Calculated properties

r2SCAN run on V4C2AsS (P-6m2) finished: energy above the convex hull = 64 meV atom⁻¹, cohesive energy (E_coh) = 5.70 eV/atom, electronic DOS g(EF) = 0.57 per eV per atom, Sommerfeld parameter γ from the bare DOS at EF = 10.64 mJ/(mol K²), mass density = 6.05 g/cm3
r2SCAN run on V8AlGe2 (C2/m) finished: energy above the convex hull = 78 meV atom⁻¹, cohesive energy (E_coh) = 4.71 eV/atom, electronic DOS g(EF) = 0.54 per eV per atom, Sommerfeld parameter γ from the bare DOS at EF = 14.0 mJ/(mol K²), mass density = 6.36 g/cm3
r2SCAN run on Mg3ZrAg2 (P4/mmm) finished: energy above the convex hull = 35 meV atom⁻¹, cohesive energy (E_coh) = 2.88 eV/atom, electronic DOS g(EF) = 0.43 per eV per atom, Sommerfeld parameter γ from the bare DOS at EF = 6.06 mJ/(mol K²), mass density = 5.38 g/cm3
r2SCAN+rVV10 run on PtSeS (P21/m) finished: CV at 50 K = 15.3 J/(mol K), CV at 100 K = 38.7 J/(mol K), CV at 200 K = 61.2 J/(mol K), CV at 298 K = 68.1 J/(mol K), CV at 600 K = 72.9 J/(mol K), CV at 1000 K = 74.1 J/(mol K)
r2SCAN run on V6MnFe (I4/mmm) finished: energy above the convex hull = 9 meV atom⁻¹, cohesive energy (E_coh) = 4.58 eV/atom, electronic DOS g(EF) = 0.70 per eV per atom, Sommerfeld parameter γ from the bare DOS at EF = 13.20 mJ/(mol K²), mass density = 6.74 g/cm3
r2SCAN+rVV10 run on RbCuUSe4 (P21/m) finished: energy above the convex hull = 45 meV atom⁻¹, cohesive energy (E_coh) = 4.20 eV/atom, electronic DOS g(EF) = 0.20 per eV per atom, Sommerfeld parameter γ from the bare DOS at EF = 3.36 mJ/(mol K²), mass density = 6.43 g/cm3, DFT+SOC formation energy = -1.099 eV/atom
r2SCAN+rVV10 run on amorphous 24.2Al2O3–43.5SiO2–32.3BaO (mol%) (remark: a learned potential made the glass) finished: vibrational entropy S_vib at 300 K = 2.18 k_B per atom, zero-point energy (ZPE) = 86.3 meV atom⁻¹
r2SCAN run on Hf3CuBi (C2/m) finished: energy above the convex hull = 92 meV atom⁻¹, cohesive energy (E_coh) = 5.18 eV/atom, electronic DOS g(EF) = 0.75 per eV per atom, Sommerfeld parameter γ from the bare DOS at EF = 8.85 mJ/(mol K²), mass density = 12.73 g/cm3, DFT+SOC formation energy = -0.115 eV/atom